DFT results

- Zr2Pt2Au in P4/mbm, tetragonal: r2SCAN (remark: metallic, and in good metals electrons carry most of the heat) bulk-to-shear modulus ratio 3.12, vl 4.25 km/s, shear wave velocity 2.01 km/s, mean sound speed 2.26 km/s, θ_Debye 253 K, κL,min 0.65 W m⁻¹ K⁻¹
- Ti10MnSb5 in I422, tetragonal: r2SCAN (remark: metallic, and in good metals electrons carry most of the heat) bulk-to-shear modulus ratio 1.82, vl 5.62 km/s, shear wave velocity 3.16 km/s, mean sound speed 3.52 km/s, θ_Debye 399 K, κL,min 0.96 W m⁻¹ K⁻¹